DFT results

formula & space group & theory & result \\
\hline
alpha-germanium(IV) nitride & - & PET-MAD-S 1.6 (machine-learned potential) & unit cell volume (28 atoms) 346.1 Å³ \\
NiAu3O6 & P3121 & r2SCAN+U & unit cell volume (Z = 3) 501.3 Å³ \\
RuTi$_3$ & Fm-3m, No. 225 & r2SCAN & unit cell volume 251.7 Å³; number of formula units Z 4; volume per atom 15.73 Å³ \\
Mg$_4$SSe$_2$Te & Amm2, No. 38 & PET-OMAD-S (machine-learned potential) & unit cell volume (16 atoms) 429.4 Å³; volume per atom 26.84 Å³ \\
CsS$_6$TaU & Cmme, No. 67 & r2SCAN & unit cell volume 1386 Å³; number of atoms in the cell 36 \\
L12 FePd$_3$ & - & HSE06+D3 & unit cell volume 55.40 Å³; number of atoms in the cell 4 \\
CoCrO$_4$Pt$_2$ & P-1, No. 2 & PBEsol & unit cell volume (8 atoms) 83.43 Å³ \\
GeSi$_3$ & P3m1, No. 156 & LAK & unit cell volume 84.90 Å³; number of atoms in the cell 4 \\
CaIrN & P4$_2$/mmc, No. 131 & r2SCAN & unit cell volume (6 atoms) 96.02 Å³; volume per atom 16.00 Å³ \\
TiOF$_2$ (titanium oxydifluoride) & P3$_1$21, No. 152 & r2SCAN & unit cell volume 165.8 Å³; number of formula units Z 3; volume per atom 13.82 Å³ \\
PaTe$_4$Y & R-3m, No. 166 & r2SCANh & unit cell volume (hexagonal axes) 602.6 Å³; number of formula units Z 3 \\
Cd$_4$SSe$_3$ & Cm, No. 8 & Stillinger-Weber (force field) & unit cell volume (16 atoms) 431.2 Å³ \\
Al$_6$Ir$_2$Nb & Fmmm, No. 69 & MACE-MPA-0 (machine-learned potential) & unit cell volume 528.2 Å³; number of formula units Z 4 \\
Ca$_3$Pb$_2$SnTe$_6$ & C2/m, No. 12 & PET-OMat-S (machine-learned potential) & unit cell volume 810.3 Å³; number of formula units Z 2 \\
VMoO$_5$ (vanadyl molybdate) & P4/n, No. 85 & r2SCAN+D4 & unit cell volume (Z = 2) 185.1 Å³ \\
Ruddlesden-Popper Ba$_3$S$_7$Zr$_2$ & P4$_2$/mnm, No. 136 & HSEsol & unit cell volume (48 atoms) 1247 Å³ \\